DFT results

Y6CuSb2 (space group P-62m)
functional: r2SCAN+rVV10
unit cell volume (Z = 1): 244.6 Å³

TiRhAl$_{2}$ (space group P4/mmm)
functional: DFT (r2SCAN)
unit cell volume: 58.88 Å³
number of atoms in the cell: 4

Au$_{2}$In$_{2}$PbSb (space group R3m)
functional: DFT (PBEsol)
unit cell volume (hexagonal axes, Z = 3): 451.3 Å³

ZrAuCuIn (space group F-43m)
functional: PET-MAD-S 1.6 (machine-learned potential)
unit cell volume: 288.2 Å³
number of formula units Z: 4

Lu$_{2}$S$_{2}$Te (space group P$\bar{3}$m1)
functional: r2SCAN+D3(BJ)+SOC
unit cell volume: 123.5 Å³
number of formula units Z: 1

MnIrF$_{6}$ (space group P$\bar{1}$)
functional: r2SCAN+U
unit cell volume: 105.3 Å³
number of atoms in the cell: 8

In$_{7}$P$_{5}$As$_{2}$ (space group R3m)
functional: GFN1-xTB (tight binding)
unit cell volume (hexagonal axes): 1133 Å³
number of formula units Z: 3
volume per atom: 26.97 Å³

VCuZn$_{2}$ (space group P4/mmm)
functional: DFT (PBEsol)
remark: not the ground state
unit cell volume (4 atoms): 52.08 Å³

Ba$_{3}$W$_{2}$O$_{9}$ (space group R$\bar{3}$c)
functional: r2SCAN+rVV10
unit cell volume (hexagonal axes): 1226 Å³
number of formula units Z: 6

In (space group Im$\bar{3}$m)
functional: LAK
unit cell volume (2 atoms): 58.95 Å³

Cd3Zn2SSe4 (space group R3m)
functional: Stillinger-Weber (force field)
unit cell volume (hexagonal axes): 750.9 Å³
number of atoms in the cell: 30
volume per atom: 25.03 Å³

L10 NiFe
functional: EAM (force field)
unit cell volume (2 atoms): 22.67 Å³

Mn$_{3}$PtO$_{6}$ (space group Cmmm)
functional: r2SCAN+U
unit cell volume (Z = 2): 211.4 Å³

Fe$_{9}$ZnCd$_{2}$ (space group Cmmm)
functional: DFT (PBEsol)
remark: doubtful
unit cell volume (Z = 2): 288.0 Å³

NiCu2Hg (space group P4/mmm)
functional: DFT-LDA
unit cell volume: 50.60 Å³
number of formula units Z: 1
volume per atom: 12.65 Å³

Zr$_{6}$C$_{3}$N$_{2}$ (space group C2/m)
functional: DFT (PBEsol)
unit cell volume: 297.6 Å³
number of atoms in the cell: 22

Zn$_{2}$SbBF$_{4}$ (space group P2$_{1}$2$_{1}$2$_{1}$)
functional: r2SCAN+rVV10
unit cell volume: 566.4 Å³
number of formula units Z: 4

B$_{3}$N$_{2}$As (space group P3m1)
functional: DFT (PBEsol)
unit cell volume (6 atoms): 48.88 Å³

TaCoGe (space group P63mc)
functional: optB86b-vdW
unit cell volume: 86.98 Å³
number of atoms in the cell: 6

Ga$_{2}$AlB$_{3}$ (space group P$\bar{1}$)
functional: DFT (r2SCAN)
unit cell volume: 915.1 Å³
number of formula units Z: 12

Cs$_{2}$PtAu$_{2}$(CN)$_{4}$ (space group C2/m)
functional: r2SCANh
unit cell volume: 623.0 Å³
number of atoms in the cell: 26

Pb$_{2}$TiNbO$_{6}$ (space group P4/mmm)
functional: DFT (PBE)
unit cell volume (Z = 1): 130.9 Å³

Na$_{4}$Fe(P$_{3}$O$_{9}$)$_{2}$·4H$_{2}$O (space group P$\bar{1}$)
functional: r2SCAN+U
unit cell volume (41 atoms): 446.9 Å³

Hf$_{4}$Mn$_{2}$In$_{5}$ (space group P2/m)
functional: DFT (r2SCAN)
unit cell volume (Z = 1): 226.7 Å³
volume per atom: 20.61 Å³

MgLu$_{2}$O$_{4}$ (space group Imma)
functional: DFT (r2SCAN)
unit cell volume (28 atoms): 370.3 Å³

Li4UO5 (space group I4/m)
functional: DFT (PBEsol)
unit cell volume (20 atoms): 197.0 Å³

anti-La2O3-type Mg$_{3}$Sb$_{2}$
functional: optB86b-vdW
unit cell volume (Z = 1): 130.7 Å³
volume per atom: 26.13 Å³

Ga$_{2}$Al$_{2}$SbAs$_{3}$ (space group Fmm2)
functional: GFN1-xTB (tight binding)
unit cell volume (32 atoms): 763.7 Å³
volume per atom: 23.87 Å³

IrPdGe$_{2}$Si$_{2}$ (space group R$\bar{3}$m)
functional: MACE-MPA-0 (machine-learned potential)
unit cell volume (hexagonal axes): 305.5 Å³
number of formula units Z: 3
volume per atom: 16.97 Å³

Ti$_{2}$W$_{7}$ (space group P$\bar{3}$m1)
functional: DFT (PBEsol)
unit cell volume: 139.7 Å³
number of formula units Z: 1

Ti$_{4}$AuCu (space group P4/mmm)
functional: DFT (PBEsol)
unit cell volume: 94.15 Å³
number of atoms in the cell: 6
volume per atom: 15.69 Å³

Y$_{7}$IrO$_{12}$ (space group R$\bar{3}$)
functional: hybrid DFT (HSE06)
unit cell volume (hexagonal axes, 60 atoms): 848.4 Å³